Simulation summary

- Bi3LuO4Se2 in Amm2, orthorhombic: HSE06+D3 magnetic moment 0.00 μB/formula unit